* bismuth selenite (space group P21/c, monoclinic): r2SCAN unit cell volume (56 atoms) 874.7 Å³, volume per atom 15.62 Å³
* wurtzite boron phosphide (space group P63mc, hexagonal): PET-OMat-S (machine-learned potential) unit-cell volume 47.08 Å³, number of formula units Z 2, volume per atom 11.77 Å³
* Sr2FeO3F (space group P4/nmm): MACE-MPA-0 (machine-learned potential) unit cell volume (Z = 2) 204.8 Å³
* Cr2NbC3 (space group P-3m1, trigonal): SevenNet-0 (machine-learned potential) volume of the unit cell (Z = 1) 56.61 Å³, volume per atom 9.435 Å³
* RbKCeTaO5 (space group P4/nmm, tetragonal): r2SCAN cell volume 310.0 Å³, number of atoms in the cell 18, volume per atom 17.22 Å³
* Na5Np3O12 (space group P-62m): r2SCAN volume of the conventional unit cell (Z = 1) 274.6 Å³
* WMo3S7Se (space group P3m1, trigonal): r2SCAN+D3(BJ) unit cell volume 218.5 Å³, number of atoms in the cell 12
* B2Al5As4Sb3 (space group R3m): PET-OMat-S (machine-learned potential) cell volume V (hexagonal axes, Z = 3) 977.4 Å³, volume per atom 23.27 Å³
* barium aluminate (space group R-3, rhombohedral): r2SCAN unit cell volume (hexagonal axes) 744.2 Å³, number of formula units Z 6
* Ga2TeSe (space group P-6m2, hexagonal): MACE-MPA-0+D3(BJ) (machine-learned potential) volume of the conventional unit cell 213.3 Å³, number of formula units Z 2, volume per atom 26.66 Å³
* Ti2MoNbC4 (space group P4mm, tetragonal): OFR2 volume of the unit cell (8 atoms) 83.33 Å³
* WMoTe3S (space group P3m1): optB88-vdW cell volume V (6 atoms) 148.0 Å³
* SrSe2 (space group I4/mcm, tetragonal): WC unit cell volume (Z = 4) 325.0 Å³
* La2Au (space group Cmc21, orthorhombic): r2SCAN unit cell volume 386.5 Å³, number of formula units Z 4
* Cr2WVN4 (space group P3m1): MACE-MPA-0 (machine-learned potential) unit cell volume (16 atoms) 143.1 Å³, volume per atom 8.941 Å³
* zirconium ditelluride (space group R-3m, rhombohedral): rev-vdW-DF2 unit cell volume (hexagonal axes) 279.6 Å³, number of formula units Z 3, volume per atom 31.07 Å³